DFT results

According to r2SCAN, HfRu3Al2 [P4/mmm, tetragonal] has a Re εr at 633 nm wavelength of 7.3 and an imaginary dielectric function ε2(633 nm) of 11.

According to r2SCAN, SrZnAs2 [Pnma] has a Re εr at 633 nm wavelength of 12 and an imaginary dielectric function ε2(633 nm) of 5.0.

According to r2SCAN, Ti2Ni12P7 [P-6, hexagonal] has a Re εr at 633 nm wavelength of 1.7 and an imaginary dielectric function ε2(633 nm) of 17.

At the r2SCAN level, Y3Mg3RhCuGa [P-6, hexagonal] shows a Re εr at 633 nm wavelength of -4.1 and an imaginary dielectric function ε2(633 nm) of 21.

At the r2SCAN level, Pd2AuBi2 [C2/m, monoclinic] shows a Re εr at 633 nm wavelength of -6.4 and an imaginary dielectric function ε2(633 nm) of 25.

At the r2SCAN level, PtSn2 [P21/c] shows a Re εr at 633 nm wavelength of 2.4 and an imaginary dielectric function ε2(633 nm) of 16.

At the r2SCAN level, Ba3Ga3Ge2 [Cmcm] shows a Re εr at 633 nm wavelength of 5.6 and an imaginary dielectric function ε2(633 nm) of 15.

According to r2SCAN, MgTaRu2 [Fm-3m, cubic] has a Re εr at 633 nm wavelength of 11 and an imaginary dielectric function ε2(633 nm) of 24.